GGA-PBEsol gives Bi2O10Te3 [C2/c, no. 15] (remark: doubtful) a hole mass (harmonic mean over directions) of 1.496 m_e. r²SCAN predicts that Mg2MoPd9 [P4/mmm] has a volume of 15.1 Å³ per atom. r²SCAN gives H8K3LiZn2 [P-3m1, no. 164] a volume of 14.3 Å³ per atom. r2SCAN+U predicts that Co2Fe6O20P3V [P1, no. 1] has an energy of formation of -2.01 eV per atom. r²SCAN gives δ-NW ([1-100], [11-20] shear strain component = +1.8%) a lowest optical phonon at the zone centre (negative if imaginary) of 462.1 cm⁻¹. r²SCAN predicts that Ag5Au7 [C2/m, no. 12] has a states at the Fermi level of 0.24 per eV per atom. r²SCAN gives a dilute Y solute on Ta's site in Ta3B2 [P4/mbm] (remark: with a chemical potential of -0.17 eV for the replaced atom) a heat of solution from its element of 2.74 eV. r2SCAN+U gives Bi2NiO6Sn [P21/c, no. 14] an electrons per atom (filled shells, Sn 5s) of 0.6, a band centre from the valence band top (filled shells, Sn 5s) of -6.98 eV, an electrons per atom (filled shells, Sn 5p) of 0.9, a band centre from the valence band top (filled shells, Sn 5p) of -4.58 eV, an electrons per atom (filled shells, O 2p) of 5.1 and a band centre from the valence band top (filled shells, O 2p) of -2.85 eV. r²SCAN gives Au2Ca3PdSn3 [P-62m, no. 189] an interband ε2 (3 eV) of 9.6 and an interband ε2 (5 eV) of 6.7. r²SCAN gives Ca4GeSi [R-3m] a rms displacement along one axis at 0 K (Ca) of 0.055 Å, a rms displacement along one axis at 0 K (Ge) of 0.045 Å and a rms displacement along one axis at 0 K (Si) of 0.056 Å. HSE06 gives full-Heusler GaNi2Zr a density of states within about 0.2 eV of the Fermi level of 0.593 states/eV per atom and a mean Fermi velocity of 3.944 10⁵ m/s. r²SCAN gives Al6Sr5 [P-6m2, no. 187] a states at the Fermi level per eV per atom of its element (Sr 4d) of 0.50 and a states at the Fermi level per eV per atom of its element (Al 3p) of 0.56. Boltzmann equation in r2SCAN gives Cu2CdSiSe2S2 [C2] a share of the lattice thermal conductivity that is tunnelling between modes at 300 K by the Boltzmann equation in r2SCAN of 2.97 %, a ratio of the best direction's lattice thermal conductivity to the worst's at 300 K by the Boltzmann equation in r2SCAN of 1.21, a lattice thermal conductivity in its worst direction at 300 K by the Boltzmann equation in r2SCAN of 2.90 W/(m K), a mean width of the phonons, as a share of their frequency, at 300 K by the Boltzmann equation in r2SCAN of 3.40 % and a mean lattice thermal conductivity in r2SCAN at 300 K of 3.3 W/(m K). HSE06 gives neutral B on the Ir site (BIr) in B4HfIr3 [P63/m, no. 176] (cell size N_atoms = 32) a density of states within about 0.4 eV of the Fermi level of 0.172 states/eV per atom. r²SCAN gives GaH4InNa2 [Amm2, no. 38] (uniaxially strained by +0.8% along [001]) a longest distance from Na to its first shell of neighbours of 2.607 Å and a mean transverse strain of -0.087 %. r²SCAN predicts that Mg3O6Te [R-3, no. 148] has a lattice thermal conductivity along a at 300 K by the Boltzmann equation in r2SCAN of 8.33 W/(m K), a lattice thermal conductivity along b at 300 K by the Boltzmann equation in r2SCAN of 8.33 W/(m K), a lattice thermal conductivity along c at 300 K by the Boltzmann equation in r2SCAN of 8.34 W/(m K), a free path beyond which half of the heat is carried at 300 K by the Boltzmann equation in r2SCAN of 44.3 nm, a mean lattice thermal conductivity with one isotope of each element at 300 K by the Boltzmann equation in r2SCAN of 8.43 W/(m K) and a share of the heat-carrying phonons' scattering that is by four-phonon collisions at 300 K by the Boltzmann equation in r2SCAN of 6.0 %.